Calculations on Y2O2(SO4) (C2/c) with r²SCAN yield an isochoric heat capacity (50 K) of 22.5 J/(mol K), an isochoric heat capacity (100 K) of 66.6 J/(mol K), an isochoric heat capacity (200 K) of 123.3 J/(mol K), an isochoric heat capacity (298 K) of 155.7 J/(mol K), an isochoric heat capacity (600 K) of 198.0 J/(mol K) and an isochoric heat capacity (1000 K) of 214.2 J/(mol K).
Calculations on triclinic Ti8GeSi7 (#2) with r²SCAN yield an isochoric heat capacity (50 K) of 29 J/(mol K), an isochoric heat capacity (100 K) of 134 J/(mol K), an isochoric heat capacity (200 K) of 282 J/(mol K), an isochoric heat capacity (298 K) of 338 J/(mol K), an isochoric heat capacity (600 K) of 382 J/(mol K) and an isochoric heat capacity (1000 K) of 394 J/(mol K).